Simulation summary

1. rhombohedral Al4 As1 P2 Sb1 (space group R3m, no. 160): r2SCAN+D3(BJ) electron effective mass m* 0.34 m₀
2. NaAlSnTe4 (space group I-4): AM05 electron effective mass m* 0.52 m₀
3. Na(CH4ON2)Cl·H2O (space group C2): r2SCAN+rVV10 electron effective mass m* 0.58 m₀
4. orthorhombic O7 Ti2 Zn3 (space group Cmc21, no. 36): r²SCAN electron effective mass m* 2.30 m₀
5. tetragonal Cl5 Nb1 O1 Rb2 (space group I4mm, no. 107): r2SCAN+rVV10 electron effective mass m* 1.80 m₀
6. LuAlF6 (space group Fm-3m): r²SCAN electron effective mass m* 0.60 m₀
7. rhombohedral Ho1 Na4 Sc3 Se8 (space group R-3m, no. 166): r²SCAN electron effective mass m* 0.81 m₀
8. Y4N2Te3 (space group Pnna): r2SCAN+rVV10 electron effective mass m* 1.30 m₀
9. tetragonal Bi2 Br1 Lu1 O4 (space group P4/mmm, no. 123): r²SCAN electron effective mass m* 0.27 m₀
10. RbFe(HPO3)2 (space group P63mc): r2SCAN+U electron effective mass m* 6.90 m₀
11. KMgCl3 (space group Pnma): r²SCAN electron effective mass m* 0.45 m₀
12. In3HfF7 (space group Cm): r²SCAN electron effective mass m* 0.92 m₀
13. monoclinic Ba3 Bi3 Sc1 (space group P21/c, no. 14): r2SCAN+rVV10 electron effective mass m* 2.00 m₀
14. triclinic C6H7ClN2O2 (space group P-1, no. 2): r2SCAN+rVV10 electron effective mass m* 3.90 m₀
15. tetragonal Li6 Mg1 O4 (space group P42/nmc, no. 137): r²SCAN electron effective mass m* 0.67 m₀
16. hexagonal B1 P1 (space group P63/mmc, no. 194), +1.5% isotropic strain within the (0001) plane: r2SCAN+rVV10 electron effective mass m* 0.47 m₀ [experiment: unstrained B1 P1 (zincblende, F-43m): electron mass 0.67 m_e (300 K)]